r2SCAN predicts that Ca2Ag3 in Cmce (remark: metallic, and in good metals electrons carry most of the heat) has a B/G of 2.79, a longitudinal sound velocity of 3.64 km s⁻¹, a transverse speed of sound of 1.79 km s⁻¹, a Debye-averaged speed of sound of 2.01 km s⁻¹, a θD of 206 K and an amorphous limit of the lattice thermal conductivity of 0.48 W/(m·K).

r2SCAN predicts that argyrodite Li6O(PO4)Cl has a ΔHf of -2.4 eV atom⁻¹.

HSE06 gives the (100) surface of HfW2O8 in P213 (ending in 2 O over O and W, from the bulk band edges) a surface EA of 4.7 eV.

HSE06 predicts that SrGdCuSe3 in Pnma has a calculated band gap of 1.9 eV.

LDA gives inyoite (CaB3O3(OH)5·4H2O) a K0 of 47 GPa.

r2SCAN+rVV10 with HSE06 band edges gives rock-salt NdN (100) deposited on rhombohedral Al2O3 (11-23) (remark: 4f levels left out) a hole barrier from NdN into Al2O3 of 3.08 eV and an electron barrier from Al2O3 into NdN of -4.62 eV.

r2SCAN gives V_C⁰ in Zr4CN3 in Pm-3m (C-rich chemical potentials) a defect formation enthalpy ΔHf of 1.4 eV.

r2SCAN predicts that Mn3GaN in Pm-3m has a stiffness coefficient c11 of 220 GPa, a stiffness coefficient c12 of 49.6 GPa and a stiffness coefficient c44 of 56.5 GPa.

r2SCAN+rVV10 predicts that Ag6PdBr12 in R-3 has a volume of 26 Å^3/atom.

r2SCAN+rVV10 shifted to the HSE06 gap gives LiGeBr3 in R3c a long-wavelength refractive index of 2.10, a high-frequency dielectric constant of 4.40, an index of refraction at 589 nm of 2.20, a long-wavelength refractive-index anisotropy of 0.026, a Δn(589 nm) of 0.033 and an Abbe number (νd) of 15.

r2SCAN+U gives CoRh2IrO8 in P2/m a real part of the dielectric function at 633 nm of 5.0 and an imaginary part of the dielectric function at 633 nm of 4.4.

r2SCAN gives K3Tl3SnO8 in R-3m a potassium 3p occupation number per atom of 5.9, a centroid of the occupied K 3p PDOS (E_VBM = 0) of -12.13 eV, a thallium 6s occupation number per atom of 0.8, a centroid of the occupied Tl 6s PDOS (E_VBM = 0) of -4.91 eV, a thallium 6p occupation number per atom of 0.7 and a centroid of the occupied Tl 6p PDOS (E_VBM = 0) of -2.48 eV.